- RuMgSi (No. 129): a learned potential, quasi-harmonic to first order, at constant pressure, on a structure that the potential relaxed and DFT didn't heat capacity at constant pressure at 300 K by a learned potential 67.2 J/(mol K)
- Ca3B3AsH12 (No. 215): a learned potential, harmonic, on a structure that the potential relaxed and DFT didn't ratio of the lowest phonon gap's upper edge to its lower (1 if there is no gap) by a learned potential 1.04, zero-point energy by a learned potential 180.3 meV per atom, vibrational entropy at 298 K by a learned potential 251 J/(mol K)
- CrB-type TiB: PET-MAD, harmonic, on a structure that the potential relaxed and DFT didn't ratio of the lowest phonon gap's upper edge to its lower (1 if there is no gap) by a learned potential 1.42, zero-point energy by a learned potential 75.3 meV per atom, vibrational entropy at 298 K by a learned potential 29.2 J/(mol K); vs experimental value: TiB (Pnma): standard entropy 24.24 J/(mol K) (298 K)
- TlAg2Ca (No. 51): PET-MAD, harmonic, at constant volume, on a structure that the potential relaxed and DFT didn't harmonic heat capacity at 298 K by a learned potential 97.6 J/(mol K)